crystal, space group, functional, result
Ti4NbC3N2, R3m, r2SCAN, total magnetic moment 0.00 μB per formula unit
KInSnS4, P2/m, PBE, total magnetic moment per formula unit 0.00 μB
pyrite cobalt disulphide, -, vdW-DF-cx, magnetic moment per formula unit 0.9 μB
NaCr3S3, P63/m, r2SCAN+rVV10, magnetic moment 0.00 μB per formula unit
Mn2CrS6, C2/m, rev-vdW-DF2, magnetic moment per formula unit 7.97 μB
FePt4, I4/m, TASK, total magnetic moment 4.89 μB/formula unit
NaLi3Ru2O6, C2/m, r2SCAN, total magnetic moment 0.00 μB per formula unit
RaBaSe2, R-3m, r2SCANh, total spin moment 0.00 μB/formula unit
ZrMo2O8 (zirconium(IV) molybdate), C2/m, r2SCAN+D4, total spin moment per formula unit 0.00 μB
NbVO4, Cmmm, r2SCAN+U, total magnetic moment 0.00 μB per formula unit
Sc2WO6, P42/mnm, r2SCAN+U, net magnetic moment 0.00 μB per formula unit
Sr2Bi3, I4/mmm, r2SCAN, magnetic moment 0.00 μB/formula unit